| Compound | Symmetry | Case | Method | Mean isomer shift against InSb [mm/s] |
|---|---|---|---|---|
| monoclinic Rb₄Sb₂S₅ | Cm, monoclinic | Mössbauer signal from 121Sb nuclei | r2SCAN+rVV10 | -2.11 |
| Sb2(PO4)3 | R-3 | 121Sb Mössbauer spectrum | r²SCAN | 3.41 |
| Fe3CuSb8 | P2/m | 121Sb Mössbauer spectrum | r²SCAN | -0.81 |
| monoclinic calcium diantimonide | P2₁/m, monoclinic | Mössbauer signal from 121Sb nuclei | r2SCAN+rVV10 | -1.25 |
| Sr4La2Sb3O2 | I4/mmm | 121Sb Mössbauer spectrum | r2SCAN+rVV10 | 1.61 |
| Sc6Sb5Se | C2/m | 121Sb Mössbauer spectrum | r²SCAN | 1.39 |
| orthorhombic ordered ScSb₀.₇₅P₀.₂₅ | Cmmm, orthorhombic | Mössbauer signal from 121Sb nuclei | r²SCAN | 1.22 |
| orthorhombic SrSbAs | Cmm2, orthorhombic | Mössbauer signal from 121Sb nuclei | r2SCAN+rVV10 | -1.27 |